Calculated properties

C12H8N2Te4 in P-1, No. 2 by r2SCAN+D3(BJ) -> unit cell volume 335.3 Å³, number of formula units Z 1, volume per atom 12.89 Å³
BiCHf2 in P63/mmc, No. 194 by r2SCAN meta-GGA -> unit cell volume 145.0 Å³, number of formula units Z 2
platinum tin ruthenium sulfide Pt7Sn8RuS8 in P1, No. 1 by r2SCAN meta-GGA -> conventional cell volume 467.0 Å³, number of formula units Z 1
indium sulfide InS in R-3m, No. 166 by r2SCAN+D3(BJ) -> cell volume (hexagonal axes) 318.1 Å³, number of atoms in the cell 12, volume per atom 26.51 Å³
potassium lanthanum aluminum selenide KLa2AlSe5 in I4/mcm, No. 140 by r2SCANh -> volume of the conventional unit cell (Z = 4) 992.9 Å³
CaLa in P-3m1 by PET-OMAD-S (machine-learned potential) -> cell volume (4 atoms) 150.0 Å³
(As4S4)(NH3)2 in C2 by r2SCAN+D4 -> volume of the unit cell (Z = 2) 593.9 Å³
Bi4GeTe7 in P-3m1, No. 164 by HSE06 hybrid DFT -> cell volume (12 atoms) 416.4 Å³
NaTl3In2Br6 in C2/m by r2SCAN+rVV10 -> unit-cell volume (Z = 2) 807.4 Å³
CdHgSeTe in R3m, No. 160 by PET-MAD-S 1.6+D3(BJ) (machine-learned potential) -> cell volume V (hexagonal axes) 380.2 Å³, number of formula units Z 3, volume per atom 31.69 Å³
EuSc2PtSi3 in Pnma by PBE+U -> cell volume 532.3 Å³, number of atoms in the cell 28
cubic InN by DFT (PBEsol) -> conventional cell volume (8 atoms) 123.5 Å³, volume per atom 15.43 Å³